Simulation summary

Task: estimate the optPBE-vdW result for cobalt(II) metaphosphate (P-31m, trigonal) (at the lattice parameters of CoAs$_{2}$O$_{6}$).
Answer: calculated band gap E$_{g}$ 0.65 eV

Task: estimate the r2SCAN result for AgAu$_{2}$La$_{3}$ (P4/mmm, tetragonal).
Answer: spectral reflectance R(λ) at 450 nm 48 %, spectral reflectance R(λ) at 550 nm 66 %, spectral reflectance R(λ) at 633 nm 55 % and spectral reflectance R(λ) at 650 nm 54 %

Q: What does r2SCAN give for ScZr$_{2}$ (C2/m, monoclinic)?
A: The average Bader charge of Sc is 1.09 e and the average Bader charge of Zr is -0.55 e.

Q: What does LC-ωPBE give for Cu2GaBS4 (I-4) (+4.5% uniaxial strain along [100])?
A: The lowest zone-centre optic mode frequency (negative when imaginary) is 84.31 1/cm.

Q: What does HSE06 give for calcium zirconium trioxide (R3c, rhombohedral)?
A: The electronic dielectric constant is 3.90, the index of refraction is 1.97, the optical anisotropy Δn is 0.036, the reflectivity below the band gap is 0.107 and the α$_{el}$ is 7.77 Å³ per formula unit.
In the lab, CaZrO3 (orthorhombic perovskite, Pnma) shows a refractive index of 2.06 (at 589 nm, greatest principal value).

Task: estimate the r2SCAN with HSE06 band edges result for a Ti-for-Ta substitution (Ti$_{\mathrm{Ta}}$) in M-type yttrium orthotantalate (remark: further charges may be stable).
Answer: unpaired electron count at charge +2 1, unpaired electron count at charge 0 1, unpaired electron count at charge -1 0.00 and unpaired electron count at charge -2 1

Q: What does r2SCAN+U shifted to the HSE06 gap give for Cd$_{2}$NiO$_{6}$Pa (C2/m, monoclinic)?
A: The refractive index in the long-wavelength limit is 2.27, the electronic dielectric constant is 5.16, the index of refraction at 589 nm is 2.43, the Δn(λ → ∞) is 0.189, the birefringence (λ = 589 nm) is 0.261 and the direct absorption onset at α = 1 μm⁻¹ is 2.32 eV.

Task: estimate the r2SCAN result for TiCrB4 (P6/mmm).
Answer: number of electrons in occupied 3d states per Ti atom 2.9, centroid of the occupied Ti 3d PDOS (E$_{F}$ = 0) -3.29 eV, number of electrons in occupied 3d states per Cr atom 5.0, centroid of the occupied Cr 3d PDOS (E$_{F}$ = 0) -2.64 eV, number of electrons in occupied 2p states per B atom 2.6 and centroid of the occupied B 2p PDOS (E$_{F}$ = 0) -5.49 eV

Task: estimate the PET-OMat-S (machine-learned potential) result for Ga$_{2}$N$_{4}$SnZn (Pmm2, orthorhombic) (remark: without LO-TO splitting).
Answer: highest phonon wavenumber at q = 0 (without LO–TO splitting) 651 1/cm

Q: What does r2SCAN give for AuGe$_{4}$K$_{3}$ (Pmmn, orthorhombic)?
A: The mass density is 4.14 g/cc, the decomposition energy (negative if stable) is -53 meV per atom and the cohesive energy is 3.00 eV atom⁻¹.

Q: What does r2SCAN+rVV10 give for Bi$_{2}$RaSr$_{2}$ (P-3m1, trigonal)?
A: The principal component of the electric field gradient at the bismuth site is 5.58 ×10²¹ V/m², the EFG asymmetry (Bi) is 0.00, the modulus of the bismuth nuclear quadrupole coupling e²Qq/h is 56.9 MHz and the maximum bismuth nuclear quadrupole resonance (NQR) frequency is 9.48 MHz.

Task: estimate the r2SCAN result for CHf$_{3}$In (Cmcm, orthorhombic).
Answer: density of states N(E) averaged over approximately E$_{F}$ ± 0.2 eV 0.490 states/eV per atom

Task: estimate the HSE06 result for ErYCu2O2S2 (P4mm) (remark: 4f levels left out).
Answer: calculated band gap E$_{g}$ 2.67 eV

Task: estimate the r2SCAN result for AlCa$_{8}$Ga$_{2}$ (Immm, orthorhombic).
Answer: plasma frequency 1.82 eV, rms electron group velocity at E$_{F}$ 3.60 ×10⁵ m/s, ρ$_{0λ}$ product 56.6 ×10⁻¹⁶ Ω m², minimum plasma frequency 1.53 eV, largest principal value of ω$_{p}$ 2.14 eV and figure of merit ρλ along the optimal transport axis 38.1 ×10⁻¹⁶ Ω m²

Q: What does HSE06 give for lead polonide (Fm-3m, cubic) (remark: without spin-orbit coupling)?
A: The calculated band gap E$_{g}$ is 0.70 eV.

Q: What does PBEsol give for NaLi2AcP2 (P-3m1)?
A: The calculated min. direct gap is 1.115 eV.